Computed values

crystal, space group, method, result
RbAgGeF6, P312, DFT (r2SCAN), EFG tensor eigenvalue V_zz for Rb -1.00 ×10²¹ V/m²; Rb quadrupolar asymmetry parameter η_Q 0.00; size of the Rb NMR quadrupolar coupling C_Q 3.24 MHz; highest nuclear quadrupole resonance frequency of rubidium 1.62 MHz; EFG tensor eigenvalue V_zz for Ag 6.41 ×10²¹ V/m²; Ag quadrupolar asymmetry parameter η_Q 0.00
Al2Ag4MgY, R-3m, DFT (r2SCAN), EFG tensor eigenvalue V_zz for Y -2.12 ×10²¹ V/m²; Y quadrupolar asymmetry parameter η_Q 0.00; EFG tensor eigenvalue V_zz for Mg 0.19 ×10²¹ V/m²; Mg quadrupolar asymmetry parameter η_Q 0.00; size of the Mg NMR quadrupolar coupling C_Q 0.930 MHz; highest nuclear quadrupole resonance frequency of magnesium 0.279 MHz
Ga3PdMg3Si2, P-62m, DFT (r2SCAN), EFG tensor eigenvalue V_zz for Si -1.98 ×10²¹ V/m²; Si quadrupolar asymmetry parameter η_Q 0.00
RbBrF6, R-3, DFT (r2SCAN), EFG tensor eigenvalue V_zz for Rb 1.14 ×10²¹ V/m²; Rb quadrupolar asymmetry parameter η_Q 0.00; size of the Rb NMR quadrupolar coupling C_Q 3.67 MHz; highest nuclear quadrupole resonance frequency of rubidium 1.83 MHz; EFG tensor eigenvalue V_zz for Br 0.85 ×10²¹ V/m²; Br quadrupolar asymmetry parameter η_Q 0.00